Task: estimate the PBEsol result for AlBP2 (space group P3m1).
Answer: cell volume (Z = 1) 63.13 Å³ and volume per atom 15.78 Å³

Task: estimate the r2SCAN+D3(BJ) result for Zr3SSe5 (space group P3m1).
Answer: cell volume 225.6 Å³, number of atoms in the cell 9 and volume per atom 25.07 Å³

Task: estimate the r2SCAN+D3(BJ) result for YCuP2Se6 (space group P-31c).
Answer: cell volume 487.8 Å³, number of atoms in the cell 20 and volume per atom 24.39 Å³

Q: What does r²SCAN give for PdCu4 (space group P42/m)?
A: The cell volume (20 atoms) is 244.4 Å³ and the volume per atom is 12.22 Å³.

Task: estimate the PET-OMat-S+D3(BJ) (machine-learned potential) result for zinc-blende GaP.
Answer: cell volume 161.4 Å³ and number of formula units Z 4

Task: estimate the PBE result for W8Cr2Re5 (space group P42/mnm).
Answer: cell volume (30 atoms) 468.9 Å³ and volume per atom 15.63 Å³

Task: estimate the PET-OMat-S (machine-learned potential) result for AlGa3Sb4 (space group P-43m).
Answer: cell volume (8 atoms) 240.6 Å³ and volume per atom 30.08 Å³

Q: What does SCAN give for rock-salt MgSe (space group Fm-3m)?
A: The cell volume (Z = 4) is 163.6 Å³ and the volume per atom is 20.45 Å³.

Q: What does r²SCAN give for MnAu6Zn (space group C2/m)?
A: The cell volume is 537.9 Å³ and the number of formula units Z is 4.

Q: What does PBE give for RuCo3 (space group Pm-3m)?
A: The cell volume is 45.69 Å³ and the number of atoms in the cell is 4.

Task: estimate the PBEsol result for Ti3C2Sn MAX phase (space group P63/mmc).
Answer: cell volume (12 atoms) 155.7 Å³

Q: What does PBE give for hcp Fe (remark: doubtful)?
A: The cell volume is 20.33 Å³ and the number of atoms in the cell is 2.

Task: estimate the r2SCAN+rVV10 result for Ni2CrTh4N7 (space group Immm).
Answer: cell volume (28 atoms) 374.6 Å³

Task: estimate the r²SCAN result for Ir5Ge (space group C2/m).
Answer: cell volume 170.9 Å³, number of atoms in the cell 12 and volume per atom 14.24 Å³

Q: What does r²SCAN give for CdTi2S4 (space group Fd-3m)?
A: The cell volume is 1146 Å³ and the number of atoms in the cell is 56.

Q: What does PET-OMat-S (machine-learned potential) give for TaPd (space group P4/nmm)?
A: The cell volume (Z = 2) is 66.69 Å³ and the volume per atom is 16.67 Å³.

Q: What does r2SCAN0 give for Tl3TaS4 (space group I-43m)?
A: The cell volume (Z = 2) is 465.6 Å³.

Q: What does r2SCAN+rVV10 give for Ca2GeI6 (space group P-31m)?
A: The cell volume is 348.8 Å³ and the number of atoms in the cell is 9.

Q: What does r²SCAN give for In14Ge6SeS28 (space group P-1)?
A: The cell volume is 1133 Å³, the number of atoms in the cell is 49 and the volume per atom is 23.12 Å³.

Q: What does rev-vdW-DF2 give for GaAl3P3Sb (space group P3m1)?
A: The cell volume (8 atoms) is 183.5 Å³.

Q: What does r²SCAN give for ZrPt2S4Te2 (space group C2/m)?
A: The cell volume is 442.1 Å³ and the number of formula units Z is 2.

Q: What does r2SCAN+U give for ferberite (FeWO4) (space group P2/c)?
A: The cell volume (12 atoms) is 135.2 Å³ and the volume per atom is 11.27 Å³.

Task: estimate the r²SCAN result for RuGa2 (space group Fddd).
Answer: cell volume 336.0 Å³ and number of formula units Z 8

Q: What does r²SCAN give for Ta5Si (space group Cmmm)?
A: The cell volume (12 atoms) is 207.1 Å³.

Q: What does PBE0 give for chalcopyrite CdGeP2 (space group I-42d)?
A: The cell volume is 358.9 Å³ and the number of atoms in the cell is 16.

Task: estimate the r²SCAN result for SrNiGe3 (space group I4mm).
Answer: cell volume (Z = 2) 189.9 Å³

Q: What does r2SCAN+D3(BJ) give for Au2Zn4GeSi (space group P-6m2)?
A: The cell volume is 133.3 Å³ and the number of formula units Z is 1.

Task: estimate the r2SCAN-L result for Rb2MgZn2Se4 (space group C2/m).
Answer: cell volume 473.3 Å³ and number of atoms in the cell 18

Task: estimate the HISS+SOC result for Au4Si (space group I4/m).
Answer: cell volume (10 atoms) 168.9 Å³ and volume per atom 16.89 Å³

Q: What does MACE-MPA-0 (machine-learned potential) give for Sc2SbAsO6 (space group R3m)?
A: The cell volume (hexagonal axes, 30 atoms) is 459.5 Å³.

Q: What does r²SCAN give for CoPd7Si4 (space group P-6)?
A: The cell volume (36 atoms) is 502.2 Å³.

Q: What does SevenNet-l3i5 (machine-learned potential) give for Y3InN4 (space group C2/m)?
A: The cell volume (Z = 2) is 231.0 Å³ and the volume per atom is 14.44 Å³.